We ran r²SCAN+rVV10 with HSE06 band edges on a film of cubic ZnS(110) on rhombohedral ZnSnF₆(011̄2) and found that its barrier height for holes going from ZnS to ZnSnF₆ is 3.92 eV and its barrier height for electrons going from ZnSnF₆ to ZnS is 1.00 eV.

We ran r²SCAN on Li in an interstitial position (Liᵢ) in glassy aluminum-hafnium-oxygen (25 at.% Al, 12.5 at.% Hf and 62.5 at.% O) (mean over sites) (remark: the same calculation in HSE06 failed its lab check; a learned potential made the glass) and found that its (0/+1) donor level above the valence band is 4.10 eV.